Computed values

RuPdPt$_{6}$ (P4/mmm) / DFT (r2SCAN) / absolute value of the spin moment μ$_{S}$ at the Ru site (SOC included): 1.49 μB
RbCsPtF$_{6}$ (P312) / hybrid DFT (HSE06) / calculated E$_{g}$ (direct): 5.001 eV